Simulation summary

At the r2SCAN meta-GGA level, Ir<sub>2</sub>SrP<sub>2</sub> in P3<sub>2</sub>21 shows a unit-cell volume of 278.9 Å³ and a number of atoms in the cell of 15.

According to GGA-PBE, NbCs<sub>3</sub>O<sub>8</sub> in I-42m has a unit-cell volume of 482.3 Å³ and a number of formula units Z of 2.

At the GGA-PBEsol level, NiS in Cmc21 shows a unit-cell volume of 122.2 Å³, a number of formula units Z of 4 and a volume per atom of 15.27 Å³.

At the r²SCAN+D3(BJ) level, Al<sub>2</sub>MgSe<sub>4</sub> in R-3m shows a unit-cell volume (hexagonal axes) of 500.6 Å³ and a number of atoms in the cell of 21.

According to GGA-PBE, AuCu3-type Sn<sub>3</sub>Th has a unit-cell volume of 108.0 Å³ and a number of atoms in the cell of 4.

According to HSE06 hybrid DFT, Sb<sub>3</sub>O<sub>6</sub>B in P-1 has a unit-cell volume of 419.6 Å³ and a number of atoms in the cell of 20.

At the r2SCAN meta-GGA level, YCa<sub>7</sub> in Fm-3m shows a unit-cell volume (32 atoms) of 1328 Å³.

According to BLYP, LuCsSSe in R3m has a unit-cell volume (hexagonal axes) of 381.4 Å³, a number of atoms in the cell of 12 and a volume per atom of 31.78 Å³.

According to PET-OMat-S (machine-learned potential), GaAlN<sub>2</sub> in Pmn2<sub>1</sub> has a unit-cell volume of 89.44 Å³ and a number of formula units Z of 2.

According to r2SCAN meta-GGA, Cu<sub>2</sub>BiNaO<sub>4</sub> in P4/nmm has a unit-cell volume of 220.3 Å³, a number of formula units Z of 2 and a volume per atom of 13.77 Å³.

At the optB86b-vdW level, WNb<sub>2</sub>HfP<sub>4</sub> in Pmm2 shows a unit-cell volume of 127.6 Å³ and a number of atoms in the cell of 8.

At the r2SCAN meta-GGA level, Ag<sub>2</sub>Ca<sub>3</sub>Ge in P4/mmm shows a unit-cell volume (Z = 1) of 146.7 Å³ and a volume per atom of 24.45 Å³.

According to r²SCAN+rVV10, CrLiK<sub>2</sub>Se<sub>4</sub> in Fddd has a unit-cell volume (Z = 8) of 1740 Å³.

At the GGA-PBEsol level, Cd<sub>4</sub>PbS<sub>3</sub>Se<sub>2</sub> in I4mm shows a unit-cell volume (Z = 2) of 442.4 Å³.

According to r2SCAN meta-GGA, TaK<sub>2</sub>SbO<sub>6</sub> in Fm-3m has a unit-cell volume of 501.9 Å³, a number of formula units Z of 4 and a volume per atom of 12.55 Å³.

According to r²SCAN+U, Li3CrO4 in P212121 has a unit-cell volume (Z = 4) of 340.2 Å³.

At the r²SCAN+D4 level, YBiCl6 in P-6 shows a unit-cell volume of 196.0 Å³ and a number of formula units Z of 1.

At the r2SCAN meta-GGA level, TiZr<sub>2</sub>N in Immm shows a unit-cell volume of 135.4 Å³ and a number of atoms in the cell of 8.

According to r²SCAN+U, MgTiSiO5 in C2/c has a unit-cell volume of 358.7 Å³ and a number of formula units Z of 4.

According to PET-MAD-S 1.6 (machine-learned potential), HfTi<sub>2</sub>CN<sub>2</sub> in I4/mmm has a unit-cell volume (12 atoms) of 127.4 Å³.

According to PET-OMat-S+D3(BJ) (machine-learned potential), HfCl4 in P2/c has a unit-cell volume of 274.0 Å³ and a number of atoms in the cell of 10.

At the GGA-PBE level, MoTiHf<sub>2</sub>Si<sub>4</sub> in Pm shows a unit-cell volume (Z = 1) of 127.1 Å³ and a volume per atom of 15.88 Å³.

According to PBEsol+D3(BJ)+SOC, Al<sub>2</sub>In<sub>2</sub>PSbAs<sub>2</sub> in Pm has a unit-cell volume of 202.5 Å³, a number of atoms in the cell of 8 and a volume per atom of 25.32 Å³.

According to LAK, hawleyite (cadmium sulphide) has a unit-cell volume (Z = 4) of 213.1 Å³ and a volume per atom of 26.63 Å³.

According to r²SCAN+rVV10, ThPm<sub>3</sub>Rb<sub>3</sub>Se<sub>8</sub> in R-3m has a unit-cell volume (hexagonal axes) of 1526 Å³ and a number of formula units Z of 3.

At the r2SCAN meta-GGA level, Cu5Ge in R32 shows a unit-cell volume (hexagonal axes) of 216.1 Å³ and a number of formula units Z of 3.

According to PET-OMat-S (machine-learned potential), Ta3SnSi in Cmmm has a unit-cell volume (Z = 4) of 357.0 Å³ and a volume per atom of 17.85 Å³.

At the GGA-PBEsol level, manganese disulfide in Pnma shows a unit-cell volume of 187.1 Å³ and a number of formula units Z of 4.

According to r²SCAN+rVV10, C<sub>13</sub>H<sub>15</sub>NO<sub>6</sub> in P-1 has a unit-cell volume (Z = 2) of 637.0 Å³ and a volume per atom of 9.100 Å³.

According to r2SCAN meta-GGA, Ag2ZnSnS3Te in Cm has a unit-cell volume (16 atoms) of 397.1 Å³ and a volume per atom of 24.82 Å³.

At the GGA-PBEsol level, PtSi<sub>5</sub>C<sub>5</sub>Sn in P3m1 shows a unit-cell volume of 148.1 Å³, a number of atoms in the cell of 12 and a volume per atom of 12.34 Å³.

According to optB88-vdW, AgCa in Cmcm has a unit-cell volume of 211.2 Å³ and a number of formula units Z of 4.